compound	symmetry	case	functional	mean atomic volume [A^3/atom]
RbPtO$_6$I	P312	-	MACE-MPA-0 (machine-learned potential)	17
CsLiTlI3	Cmcm	-	r2SCAN+rVV10	42
Hg3Zn3Se4Te2	P3m1	-4.5% uniaxial strain along [0001]	Stillinger-Weber (force field)	27
HfNbBN	R3m	-	HSE06	12
V7Zn	R-3m	-	r2SCAN	13
Hf$_3$TaO	Pm$\bar{3}$m	-	MACE-MPA-0 (machine-learned potential)	17
KCuH$_2$	I$\bar{4}$2d	-	HSE06	14
VMn$_2$GaO$_6$	R3	-1.6% biaxial strain parallel to (0001)	r2SCAN	10
AlIn2Se3	P1	+2.4% uniaxial strain along [010]	HSE06+D3	29
CoCu$_3$Al$_4$	Cmmm	-	r2SCAN	12
Hf$_2$RhAl$_3$	R$\bar{3}$m	-	MACE-MPA-0 (machine-learned potential)	17
SrCu$_4$P$_2$	R$\bar{3}$m	-	PET-MAD-S 1.6 (machine-learned potential)	16
C$_8$H$_8$Cu$_3$I$_3$N$_6$S	P$\bar{1}$	-	r2SCAN+rVV10	14
FrRb3I4	Cmmm	-	r2SCAN+D3(BJ)-ATM	52
MgNi$_4$Sn$_5$	C2/m	-	r2SCAN	18
SrAgZnGa	R3m	-	PBEsol	23